Calculated properties

TlAsO2 (Cc, No. 9) / r²SCAN / total spin moment: 0.00 μB/formula unit
A15 Nb3Sb / MS2 / total spin moment: 0.00 μB/formula unit
Ca2CrAsO6 (P21/m) / r²SCAN+U / total spin moment: 0.00 μB/formula unit
La2Ni4ZnSi3 (P4mm) / r²SCAN (remark: the magnetic order is undecided) / total spin moment: 0.83 μB/formula unit
Mn2Pd6Sn (P-1) / r²SCAN / total spin moment: 0.00 μB/formula unit
LiCeO2 (P2_1/c, No. 14) / r²SCAN+U (remark: the magnetic order is undecided) / total spin moment: 1.0 μB/formula unit
1T-chromium ditelluride (P-3m1, No. 164) / PW91 / total spin moment: 2.45 μB/formula unit
Na4PtSc3O8 (C2/m) / r²SCAN / total spin moment: 0.00 μB/formula unit
Sr2Pd2Mn2Si3Ge (C2, No. 5) / HISS (remark: another spin order may be lower) / total spin moment: 8.61 μB/formula unit
LiMnSiO4 (Cmcm, No. 63) / r²SCAN+U / total spin moment: 0.00 μB/formula unit
Th2Sc (Immm) / r²SCAN / total spin moment: 0.00 μB/formula unit
HgGeTe2 (R-3m) / r²SCAN+rVV10 / total spin moment: 0.00 μB/formula unit
AlSi4C4N (Cmc2_1, No. 36) / r²SCAN / total spin moment: 0.00 μB/formula unit
Co3Pt2PdNi2 (Pmmm) / rSCAN (remark: another spin order may be lower) / total spin moment: 8.79 μB/formula unit
SrLaVO4 (I4mm, No. 107) / GGA-PBEsol (remark: other calculations of this phase find no net moment) / total spin moment: 1.84 μB/formula unit
Mn2N (Pnnm) / PBEsol+SOC (remark: another spin order may be lower) / total spin moment: 4.15 μB/formula unit
SrNiSi2O6 (C2/c, No. 15) / PBE+U (remark: other calculations of this phase find no net moment) / total spin moment: 2.0 μB/formula unit
ZrMoCo6 (Pmm2, No. 25) / WC (remark: another spin order may be lower) / total spin moment: 3.82 μB/formula unit
CsFe2Bi2 (I4/mmm, No. 139) / optB88-vdW (remark: another spin order may be lower) / total spin moment: 4.43 μB/formula unit
Sr3CaFePtO8 (Amm2, No. 38) / HSE (remark: another spin order may be lower) / total spin moment: 4.00 μB/formula unit
B2 TiCo / r²SCAN+rVV10 / total spin moment: 0.89 μB/formula unit
NbNi6Si (Pm-3m) / GGA-PBEsol / total spin moment: 0.00 μB/formula unit
L12 TiIr3 (Pm-3m, No. 221) / r²SCAN / total spin moment: 0.00 μB/formula unit
CuGaSi2P4 (I-42m, No. 121) / HSE06+D3 / total spin moment: 0.00 μB/formula unit